Crystal	Space group	Method	Remark	Formation energy [eV atom⁻¹]
V6RuPd	Pm-3	DFT (LDA)	doubtful: it includes the strain energy of another functional's geometry	-0.20